Calculated properties

With r2SCAN+D4, we obtain for LiBiTe2 [Fdd2] a magnetic moment of 0.00 μB per formula unit.
Calculations on RbTl2CoO3 [Pmmn] with r2SCAN yield a magnetic moment of 0.00 μB per formula unit.
With r2SCAN+rVV10, we obtain for Ca2LaY5Te8 [C2/m] a magnetic moment of 0.00 μB per formula unit.
With vdW-DF3-opt2, we obtain for orthorhombic perovskite KCaF3 a magnetic moment of 0.00 μB per formula unit.
With r2SCAN, we obtain for CrFeB2 [I4_1md] a magnetic moment of 0.00 μB per formula unit.
With LDA, we obtain for MnNb2O6 [Pbcn] (remark: in its own antiferromagnetic order) a magnetic moment of 0.00 μB per formula unit.
With PBEsol, we obtain for BaYTe2 [P6_3/mmc] a magnetic moment of 0.00 μB per formula unit.
Calculations on Mo8O15 [Pmm2] with r2SCAN+U (remark: the magnetic order is undecided) yield a magnetic moment of 16.00 μB per formula unit.